Simulation summary

* BaZnPb2 (#139): SOGGA11 volume of the unit cell (Z = 4) 488.1 Å³, volume per atom 30.51 Å³
* Li4Sb3Br3 (Cm): DFT (PBE) volume of the unit cell 609.8 Å³, number of atoms in the cell 20
* Hg2W9O27 (#36): HSE06 hybrid DFT volume of the unit cell 2186 Å³, number of atoms in the cell 152
* KBaNiGe (#63): r2SCAN meta-GGA volume of the unit cell 619.8 Å³, number of formula units Z 4
* Zr3In (#194): r2SCAN meta-GGA volume of the unit cell (Z = 2) 179.6 Å³, volume per atom 22.46 Å³
* Ag4Zn6F19 (#5): r2SCAN meta-GGA volume of the unit cell (Z = 2) 774.3 Å³
* ZrSeF2 (#62): r²SCAN+rVV10 volume of the unit cell 284.3 Å³, number of atoms in the cell 16
* TeCl2 (#136): r²SCAN+D4 volume of the unit cell (6 atoms) 236.8 Å³
* SrRh2Sb2 (I4/mmm): r2SCAN meta-GGA volume of the unit cell (10 atoms) 228.5 Å³
* CaBi2O6 (#162): r2SCAN meta-GGA volume of the unit cell (9 atoms) 133.4 Å³
* YSc2Ga2N5 (I4/mmm): DFT (PBEsol) volume of the unit cell (20 atoms) 227.5 Å³
* RbNpVCl6 (#163): r²SCAN+U+rVV10 volume of the unit cell 565.7 Å³, number of atoms in the cell 18
* SrThBr6 (C2/m): r²SCAN+rVV10 volume of the unit cell (16 atoms) 598.9 Å³, volume per atom 37.43 Å³
* CaRhSi2 (#62): r2SCAN meta-GGA volume of the unit cell 286.9 Å³, number of atoms in the cell 16
* MgZn2WO6 (#146): PET-OMat-S (machine-learned potential) volume of the unit cell (hexagonal axes, 30 atoms) 334.9 Å³
* C4H8ClCuOS (#14): r²SCAN+rVV10 volume of the unit cell 634.2 Å³, number of atoms in the cell 64
* SnPb4Se5 (#166): GFN1-xTB (tight binding) volume of the unit cell (hexagonal axes) 755.7 Å³, number of formula units Z 3
* ZnCl2 (P42/nmc): r2SCAN meta-GGA volume of the unit cell (6 atoms) 149.9 Å³, volume per atom 24.98 Å³
* Hf2Sn3O10 (Cmmm): DFT (PBE) volume of the unit cell (60 atoms) 763.3 Å³
* ZrTe5 (#63): rev-vdW-DF2 volume of the unit cell 807.3 Å³, number of formula units Z 4
* Ni2AuAg (P2/m): MACE-MPA-0 (machine-learned potential) volume of the unit cell (4 atoms) 58.39 Å³
* TmMn2GeC (#63): DFT (PBE) volume of the unit cell (Z = 4) 280.2 Å³, volume per atom 14.01 Å³
* MgHfZnCd (#8): PET-OMAD-S (machine-learned potential) volume of the unit cell (Z = 8) 599.8 Å³
* Al3GaAs4 (#215): GFN1-xTB (tight binding) volume of the unit cell 177.8 Å³, number of formula units Z 1
* Zr2S (#63): PET-MAD-S 1.6 (machine-learned potential) volume of the unit cell (12 atoms) 245.5 Å³
* OsIr2 (#139): r²SCAN+rVV10 volume of the unit cell (Z = 2) 84.18 Å³, volume per atom 14.03 Å³
* WC-type VN: CHGNet 0.3.0 (machine-learned potential) volume of the unit cell 17.23 Å³, number of atoms in the cell 2
* SbInSe2Te (#160): DFT-LDA volume of the unit cell (hexagonal axes) 402.4 Å³, number of atoms in the cell 15
* Er8WMo7O24 (#14): r²SCAN+U volume of the unit cell (80 atoms) 972.0 Å³
* NiPt (P-6m2): DFT (PBE) volume of the unit cell (Z = 1) 27.30 Å³
* Ge4ScBi3Te10 (#6): DFT (PBEsol) volume of the unit cell (Z = 1) 554.5 Å³, volume per atom 30.81 Å³
* MgTi2CN2 (#164): r2SCAN meta-GGA volume of the unit cell (30 atoms) 297.0 Å³, volume per atom 9.900 Å³